{"formula": "CsK2UF8", "sg": "I4/mmm, No. 139", "xc": "r2SCAN+U", "d_NN(U–F) [Å]": 2.20, "d_NN(K–F) [Å]": 2.74, "d_NN(Cs–F) [Å]": 2.97}
{"formula": "Mn2Pd3Cu2", "sg": "C2/m, No. 12", "xc": "r²SCAN", "shortest Cu–Cu bond length [Å]": 2.55, "d_NN(Mn–Cu) [Å]": 2.63, "d_NN(Pd–Cu) [Å]": 2.63, "d_NN(Mn–Pd) [Å]": 2.65}
{"formula": "MgZr5Al3", "sg": "P63/mcm", "xc": "r²SCAN", "d_NN(Zr–Al) [Å]": 2.81, "shortest Mg–Mg bond length [Å]": 2.93, "shortest Zr–Zr bond length [Å]": 2.93}
{"formula": "Ag2CuF4", "sg": "Cmmm, No. 65", "xc": "r²SCAN", "d_NN(Cu–F) [Å]": 1.88, "d_NN(Ag–F) [Å]": 2.36}
{"formula": "Hf2Zr4C3S3", "sg": "C2/c, No. 15", "xc": "r²SCAN", "d_NN(Hf–C) [Å]": 2.29, "d_NN(Zr–C) [Å]": 2.32, "d_NN(Hf–S) [Å]": 2.67}
{"formula": "YAuO2", "sg": "P6_3/mmc, No. 194", "xc": "r²SCAN", "d_NN(Au–O) [Å]": 2.02, "d_NN(Y–O) [Å]": 2.28}
{"formula": "Ba2NiPt4Sn3", "sg": "P-4m2", "xc": "r²SCAN", "d_NN(Ni–Pt) [Å]": 2.66, "d_NN(Pt–Sn) [Å]": 2.66, "d_NN(Ba–Ni) [Å]": 3.50}
{"formula": "GaP3O9", "sg": "Cc, No. 9", "xc": "r²SCAN", "d_NN(P–O) [Å]": 1.48, "d_NN(Ga–O) [Å]": 1.94}
{"formula": "NbMo", "sg": "P4/nmm, No. 129", "xc": "r²SCAN", "d_NN(Nb–Mo) [Å]": 2.76, "shortest Mo–Mo bond length [Å]": 2.77}
{"formula": "Mg14ZnCoO16", "sg": "P4/mmm", "xc": "r2SCAN+U", "d_NN(Mg–O) [Å]": 2.08, "d_NN(Co–O) [Å]": 2.11, "d_NN(Zn–O) [Å]": 2.11}
{"formula": "KLiNpBr6", "sg": "P-31c, No. 163", "xc": "r2SCAN+rVV10", "d_NN(Li–Br) [Å]": 2.74, "d_NN(Np–Br) [Å]": 2.77, "d_NN(K–Br) [Å]": 3.21}
{"formula": "Na3LiPa2Te6", "sg": "C2/m, No. 12", "xc": "r2SCAN+rVV10", "d_NN(Pa–Te) [Å]": 3.08, "d_NN(Li–Te) [Å]": 3.11, "d_NN(Na–Te) [Å]": 3.19}
{"formula": "Li2CaNb2O7", "sg": "Imm2, No. 44", "xc": "r²SCAN", "d_NN(Nb–O) [Å]": 1.87, "d_NN(Li–O) [Å]": 2.05, "d_NN(Ca–O) [Å]": 2.43}
{"formula": "Ni3Pa2O8", "sg": "C2/m, No. 12", "xc": "r2SCAN+U", "d_NN(Ni–O) [Å]": 1.96, "d_NN(Pa–O) [Å]": 2.10}
{"formula": "Sc6Au5", "sg": "Immm, No. 71", "xc": "r²SCAN", "d_NN(Sc–Au) [Å]": 2.85}
{"formula": "Ti6Rh5Ga", "sg": "Immm, No. 71", "xc": "r²SCAN", "d_NN(Ti–Rh) [Å]": 2.67, "d_NN(Ti–Ga) [Å]": 2.75}